Computed values

| Compound | Space group | Theory | Remark | Magnetic moment [μB per formula unit] |
|---|---|---|---|---|
| MgCd2Co3O6 | P3m1 | PBE | another spin order may be lower | 9.09 |